| Compound | Space group | Functional | Remark | Result |
|---|---|---|---|---|
| V5Ni4P4 | I4/m | DFT (r2SCAN) | - | elastic tensor component C16 -4.4 GPa |
| tetragonal ordered SrZn₂Sn₀.₅Si₁.₅ | P-4m2 | DFT (r2SCAN) | - | imaginary dielectric function ε2 (interband only) at 0.5 eV 32; imaginary dielectric function ε2 (interband only) at 0.75 eV 29; imaginary dielectric function ε2 (interband only) at 1 eV 14; imaginary dielectric function ε2 (interband only) at 1.25 eV 9.1; imaginary dielectric function ε2 (interband only) at 1.5 eV 8.4; imaginary dielectric function ε2 (interband only) at 2 eV 19 |
| orthorhombic SiCl₃F | Pnma | r²SCAN+rVV10 shifted to the HSE06 gap | - | long-wavelength index of refraction 1.56; optical dielectric constant 2.45; n at 589 nm 1.58; birefringence Δn at long wavelengths 0.089; double refraction for 589 nm light 0.095; Abbe number 56 |
| orthorhombic La₄O₄Se₂S | Amm2 | DFT (r2SCAN) | - | elastic tensor component C11 142 GPa; elastic tensor component C12 48.2 GPa; elastic tensor component C13 49.6 GPa; elastic tensor component C22 174 GPa; elastic tensor component C23 60.0 GPa; elastic tensor component C33 120 GPa |
| trigonal EuCd₂As₂ | P-3m1 | r²SCAN+rVV10 | - | Cd–As nearest-neighbor distance 2.71 Å; Eu–As nearest-neighbor distance 3.11 Å |
| Te₀.₇₃Sb₀.₁₄Ge₀.₁₃ glass | - | r²SCAN+rVV10 | a learned potential made the glass | mass per unit volume 5.73 g cm⁻³ |
| CaMgSnCl6 | P-31c | hybrid DFT (HSE06) | - | theoretical smallest direct gap 4.45 eV; theoretical fundamental gap including spin–orbit effects 4.23 eV; theoretical smallest same-k valence-to-conduction gap with SOC 4.26 eV |
| tetragonal MnTiSnO₆ | P4₂nm | r²SCAN+U | - | energy above the convex hull 44 meV per atom; theoretical density 5.53 g cm⁻³; ΔHf (incl. SOC) -2.326 eV per atom |